| Formula | Space group | System | Theory | Remark | Result |
|---|---|---|---|---|---|
| Cs3Sr2Br5Cl2 | I4/mmm | - | r2SCAN+rVV10 | - | E_hull 73 meV per atom; E_coh 3.67 eV atom⁻¹; density ρ 3.47 g/cc |
| Cs3Nd2DyO6 | C2/m, no. 12 | - | r²SCAN | - | average volume per atom 19.7 Å³ per atom |
| FeGeOSe | P212121, no. 19 | - | r²SCAN | - | formation energy per atom -0.70 eV atom⁻¹ |
| Ba2Sr(BO3)2 | C2/m, no. 12 | - | r²SCAN | - | ω_LO,max 1328 cm-1 |
| BiOI monolayer/TaSe2 | - | - | r2SCAN+rVV10 with HSE06 band edges | this method failed a lab check: a barrier's change between two contacts, against spectra | hole barrier height 1.32 eV |
| NbCrCo | Amm2 | - | HISS | - | density of states within about 0.4 eV of the Fermi energy 0.674 states/eV per atom |
| BiCrAsO6 | C2, no. 5 | - | r2SCAN+U | - | average volume per atom 11.8 Å³ per atom |
| (0001)-oriented scandium monosulphide surface | P63/mmc, no. 194 | terminated by a half layer of S, with Sc beneath | r²SCAN | - | outward relaxation of surface S atoms relative to the slab center -0.11 Å |